the lanthanum gallium silicide La2GaSi3 (No. 25) was studied in r2SCAN meta-GGA, where its mean Bader charge on lanthanum atoms equals 1.39 e, its mean Bader charge on gallium atoms equals -0.50 e and its mean Bader charge on silicon atoms equals -0.76 e.
the thorium plutonium bromide ThPuBr6 (No. 148) was studied in r²SCAN+rVV10, where its atomic volume equals 35.5 Å3/atom.
Within r²SCAN+rVV10, Hg3AsSe4Br (No. 186) is found to have a splitting of the top two valence bands of 0.25 eV.
Na3MnF6 (P21/c) was studied in r²SCAN+U, where its Curie temperature TC equals 0.69 K, its T_ord (mean field) equals 0.88 K, its Curie–Weiss θ equals 0.88 K, its magnon energy bandwidth equals 0.17 meV, its magnon stiffness equals 0.57 meV Å² and its micromagnetic exchange constant equals 0.01 pJ/m.